{"compound": "CaPuCl6", "space_group": "#148", "method": "r²SCAN+rVV10", "hole effective density of states (Nv) at 300 K [per cm³]": 9.1e+19, "spacing between the uppermost valence band and the next one of like spin [eV]": 0.15, "energy separation between the spin-up and spin-down valence-band maxima [eV]": 0.70}
{"compound": "CrF2", "space_group": "P21/c", "method": "r²SCAN+U", "hole effective density of states (Nv) at 300 K [per cm³]": 5.7e+20, "spacing between the uppermost valence band and the next one of like spin [eV]": 0.00}
{"compound": "Ba3Ni6V2O8(AsO4)4", "space_group": "#1", "method": "r²SCAN+U", "hole effective density of states (Nv) at 300 K [per cm³]": 6.4e+20, "spacing between the uppermost valence band and the next one of like spin [eV]": 0.01, "energy separation between the spin-up and spin-down valence-band maxima [eV]": 0.01}
{"compound": "MnRhPuO6", "space_group": "C2/c", "method": "r²SCAN+U", "hole effective density of states (Nv) at 300 K [per cm³]": 9.5e+19, "spacing between the uppermost valence band and the next one of like spin [eV]": 0.00, "energy separation between the spin-up and spin-down valence-band maxima [eV]": 0.53}
{"compound": "CeVI6", "space_group": "P-31m", "method": "r²SCAN+U+rVV10", "hole effective density of states (Nv) at 300 K [per cm³]": 2.4e+20, "spacing between the uppermost valence band and the next one of like spin [eV]": 0.01, "energy separation between the spin-up and spin-down valence-band maxima [eV]": 0.18}
{"compound": "Tl2U2HfSe6", "space_group": "#12", "method": "r²SCAN+rVV10", "hole effective density of states (Nv) at 300 K [per cm³]": 6.7e+19, "spacing between the uppermost valence band and the next one of like spin [eV]": 0.00, "energy separation between the spin-up and spin-down valence-band maxima [eV]": 1.44}
{"compound": "C30H40FeN2S6", "space_group": "#2", "method": "r²SCAN+rVV10", "hole effective density of states (Nv) at 300 K [per cm³]": 4.7e+20, "spacing between the uppermost valence band and the next one of like spin [eV]": 0.93, "energy separation between the spin-up and spin-down valence-band maxima [eV]": 1.02}
{"compound": "KPaI6", "space_group": "#12", "method": "r²SCAN+rVV10", "hole effective density of states (Nv) at 300 K [per cm³]": 4.7e+19, "energy separation ΔE to the next valence band [eV]": 0.15}